Calculated properties

* strontium oxide (Sr5O3) [P4/nmm]: r²SCAN cell volume V (16 atoms) 450.9 Å³
* strontium copper oxychloride (Sr2CuO2Cl2) [I4/mmm]: r2SCAN+U cell volume V 247.8 Å³, number of atoms in the cell 14
* A15 GeMo3: LDA cell volume V (8 atoms) 116.5 Å³
* BaLaNSe [Pca2_1]: PBEsol cell volume V (Z = 4) 469.1 Å³